First-principles data

* K1 Mo1 Np1 O6 [P$\bar{3}$1c, #163]: DFT (r2SCAN) absolute value of the spin moment μ$_S$ at the Np site (SOC included) 1.32 Bohr magnetons, absolute value of the spin moment μ$_S$ at the Mo site (SOC included) 0.30 Bohr magnetons, spin contribution to the total magnetic moment with SOC 1.87 μB per formula unit
* Au4 Cu5 Mn1 [C2/m, #12]: DFT (r2SCAN) absolute value of the spin moment μ$_S$ at the Mn site (SOC included) 4.13 Bohr magnetons